DFT results

crystal, space group, case, functional, remark, result
Ce4ThN5H4, I-4, -, DFT (r2SCAN), -, nearest neighbours (Ce–N) 2.32 Å; nearest neighbours (Ce–H) 2.34 Å; nearest neighbours (Th–H) 2.37 Å
Ru₂ZrAl, P4/mmm, -, DFT (r2SCAN), -, mean Bader charge (Ru) -1.66 e; mean Bader charge (Zr) 1.56 e; mean Bader charge (Al) 1.76 e
LiNi₃AlO₅, Cm, (401̄) surface, r2SCAN+U, -, surface energy 1.12 J/m2
CaSc₂SiSe₆, P1̄, -, r2SCAN+rVV10, -, energy of formation -1.60 eV/atom
Zr2Ni2Ag, P4/mbm, -, EAM (force field), -, elastic constant C44 82.92 GPa; Poisson's ratio (Hill average) 0.379; longitudinal speed of sound in a polycrystal 4.710 km/s; transverse speed of sound in a polycrystal 2.077 km/s; elastic Debye temperature 273.6 K
YScTa₂O₈, C2, "P(O) defect (site 4 of 4), on 1 of 16 sublattice sites", hybrid DFT (HSE06), doubtful: it includes the strain energy of another functional's geometry, substitution energy 7.62 eV
C₁₂H₁₄CoN₄O₄S₂, P1̄, -, r2SCAN+rVV10, -, field gradient Vzz (Co) -15.4 ×10²¹ V/m²; field gradient's asymmetry (Co) 0.30; quadrupole coupling size (Co) 157 MHz; highest NQR line (Co) 33.3 MHz
Sc₂AlSi₂, P4/mbm, -, DFT (r2SCAN), -, bulk modulus 108 GPa